DFT results

| Formula | Space group | Method | Linear specific heat coefficient [mJ/(mol K²)] |
|---|---|---|---|
| LaTcSi | P4/nmm | PBEsol with the coupling to phonons | 6.97 |
| MoH2 (molybdenum dihydride) | Fm-3m | PBEsol with the coupling to phonons | 5.21 |